Calculated properties

Task: estimate the GGA-PBE result for MgCo2O3 (Cmc21).
Answer: unit cell volume (24 atoms) 278.1 Å³